We ran r2SCAN on tetragonal Ti₂MnNiIr₂Ga₂ in P-4m2 and found that its resistivity × MFP, worst axis is 47.0 ×10⁻¹⁶ Ω m² and its transport spin polarization Pt is 23 %.
We ran r2SCAN with spin–orbit coupling on electrons in the conduction band of tetragonal Ba₂TeF₂ in I4/mmm and found that its Seebeck coefficient at 900 K and a carrier concentration of 1e+18 cm⁻³ is -611 uV/K, its Seebeck coefficient at 900 K and a carrier concentration of 1e+19 cm⁻³ is -414 uV/K, its Seebeck coefficient at 900 K and a carrier concentration of 1e+20 cm⁻³ is -226 uV/K and its Seebeck coefficient at 900 K and a carrier concentration of 1e+21 cm⁻³ is -93 uV/K.
We ran r2SCAN on tetragonal SmIr₂Ge₂ in P4/nmm and found that its DOS at EF with SOC is 0.48 per eV per atom.
We ran r2SCAN+U on AgNiFeF6 in P-31c (at 300 K) and found that its κ_lat (a axis) is 2.4 W m⁻¹ K⁻¹, its κ_lat (b axis) is 2.4 W m⁻¹ K⁻¹ and its lattice thermal conductivity along the c axis is 1.1 W m⁻¹ K⁻¹.
We ran r2SCAN on tetragonal CoFeAlSe₄ in P4₁22 and found that its heat of formation is -0.56 eV/atom.
When orthorhombic Ba₂TiSeS₃ in Immm is calculated with r2SCAN+rVV10, the modulus of elasticity in shear is 30.1 GPa, the Young's modulus E is 77.5 GPa, the Poisson coefficient is 0.29, the crystal density is 4.49 g/cm3, the bulk modulus (K) is 61.0 GPa and the universal elastic anisotropy (AU) is 0.27.
We ran r2SCAN on tetragonal Ta₈Rh in I4/mmm and found that its volume is 17.5 Å³ per atom.
We ran r2SCAN+U on triclinic FeV₃Sb₂(PO₄)₆ in P1 and found that its m*_DOS (electrons) is 18 m_e, its effective density of states for electrons at T = 300 K is 1.9e+21 per cm³, its gap to the next-higher conduction band in the same spin channel is 0.03 eV, its separation between Ec↑ and Ec↓ is 0.36 eV, its effective mass of a hole (m*h) is 12 m_e and its valence band DOS mass is 8.3 m_e.
We ran r2SCAN with HSE06 band edges on Zn on Na's site in NaZnPO4 in P21/c and found that its 300 K emission peak width (FWHM) for capture of a VBM hole by the 0 charge state is 0.75 eV.
When tetragonal LaPdPtIn₂ in P4/nmm is calculated with r2SCAN, the spectral width of the indefinite-permittivity range is 0.00 eV and the mean ε2 over 800–2500 nm (interband only, no Drude term) is 38.
When tetragonal BaPt₂Cd₄ in P4₂/mnm is calculated with r2SCAN, the DOS at EF with SOC is 0.34 per eV per atom.
When monoclinic Sb₃O₄Cl in P2/c is calculated with r2SCAN, the cv at 298 K is 0.359 J/(g K).
When ScSbS3 in Pnma is calculated with r2SCAN+rVV10, the B0 is 16 GPa.
When the (11-20) surface of In5NP2Sb2 in R3m (4.2 Å film) is calculated with r2SCAN+SOC, the calculated minimum direct energy gap is 1.721 eV.
We ran r2SCAN on TiFe4Ni15 in P4/mmm and found that its DOS at EF is 0.59 per eV per atom.
We ran r2SCAN+rVV10 on monoclinic SiTeS in P2₁/c and found that its maximum phonon wavenumber is 573 cm-1, its maximum ωLO(Γ) is 573 cm-1, its ⟨ωph⟩ is 235 cm-1, its first-moment Debye temperature is 450 K, its largest frequency gap in the phonon band structure is 93 cm-1 and its energy of zero-point lattice vibrations is 43.6 meV per atom.